DFT results

crystal; symmetry; experiment; method; formation energy [eV/atom]
Zn3N2; P63/mmc; Zn3N2 (cubic, Ia-3): formation enthalpy -23 kJ/mol, or -0.0477 eV/atom; hybrid DFT (HSE06); 0.1
B2NP; P-4m2; -; WC; -0.4
monoclinic SrGe2O5; C2/c; -; DFT (r2SCAN); -2.3
tetragonal HfZrTi2P2; I4mm; -; DFT (r2SCAN); -1.2